First-principles data

Ru$_{3}$Ga$_{2}$Al in No. 65, ruthenium-99 Mössbauer spectra by r²SCAN => average isomer shift relative to Ru metal -0.52 mm/s
Ru$_{6}$ZnSi$_{5}$ in No. 71, ruthenium-99 Mössbauer spectra by r²SCAN => average isomer shift relative to Ru metal -0.46 mm/s
V$_{3}$MnRu$_{4}$ in No. 47, ruthenium-99 Mössbauer spectra by r²SCAN => average isomer shift relative to Ru metal 0.02 mm/s